Calculated properties

When AgC₄Cd₃O₁₂ (space group C2) is calculated with r²SCAN, the volume of the conventional unit cell is 478.4 Å³ and the number of atoms in the cell is 40.

When Cd₂F₆Ni (space group P4₂/mnm) is calculated with r2SCAN+U, the volume of the conventional unit cell (18 atoms) is 247.9 Å³.